We ran r2SCAN on CaIrRhSn$_2$ [P4/nmm] and found that its Im ε$_{inter}$ at ħω = 3 eV is 8.1 and its Im ε$_{inter}$ at ħω = 5 eV is 5.6. When Co2NiGa4 [I4/mmm] is calculated with r2SCAN, the shear modulus μ is 71 GPa and the modulus of elasticity is 184 GPa. We ran HSE06 on Nd$_2$(HPO$_3$)$_3$·H$_2$O [P2$_1$/c] (remark: 4f levels left out) and found that its theoretical minimum direct band gap is 7.50 eV. We ran r2SCAN on CaMgZn [P-62m] and found that its average Bader volume of Ca is 16.0 Å³, its average Bader volume of Mg is 13.4 Å³ and its average Bader volume of Zn is 43.9 Å³. When Hf$_2$Ru [P4/mmm] is calculated with PBEsol, the DOS within ~0.4 eV of E$_F$ is 0.729 states/eV per atom. When Co$_2$GaLi [Fm-3m] (NSP calculation) is calculated with r2SCAN, the density is 7.40 g/cm3, the cohesive energy is 3.35 eV per atom and the DOS at E$_F$ is 1.253 per eV per atom. When Ag$_5$AlZn$_2$ [Pbam] is calculated with r2SCAN, the g(E$_F$) is 0.24 per eV per atom. We ran r2SCAN on MnSi$_2$Y$_2$ [C2/m] and found that its 4d-projected electron count per Y site in the occupied bands is 2.2, its occupied Y 4d band center relative to the Fermi level is -2.29 eV, its 3d-projected electron count per Mn site in the occupied bands is 5.6, its occupied Mn 3d band center relative to the Fermi level is -3.02 eV, its 3p-projected electron count per Si site in the occupied bands is 3.2 and its occupied Si 3p band center relative to the Fermi level is -2.89 eV. When Ca2Zn5Ga [Cmcm] is calculated with r2SCAN, the minimum Zn–Ga interatomic distance is 2.52 Å, the first-neighbor distance r(Zn–Zn) is 2.52 Å and the minimum Ca–Zn interatomic distance is 3.10 Å. We ran Stillinger-Weber (force field) on Cd$_2$Hg$_2$S$_2$SeTe [Pm] (+1% strain applied along the [010] axis) and found that its lowest zone-centre optic mode frequency (negative when imaginary) is 51.80 cm⁻¹. When ZnSnAs$_2$ (101)/CuInSe$_2$ (101), fit 2 is calculated with r2SCAN+rVV10 with dielectric-dependent hybrid r2SCAN band edges (remark: this method missed its lab check), the valence band offset E$_v$(ZnSnAs$_2$) − E$_v$(CuInSe$_2$) is 0.42 eV and the conduction band offset E$_c$(ZnSnAs$_2$) − E$_c$(CuInSe$_2$) is 0.27 eV. When Se$_4$SnZr [Imm2] (temperature: 600 K) is calculated with r2SCAN+rVV10, the Λ$_{median}$ of heat-carrying phonons is 14 nm, the thermal-conductivity-weighted median phonon group velocity is 1.9 km s⁻¹ and the thermal-conductivity-weighted median phonon lifetime is 6.5 ps.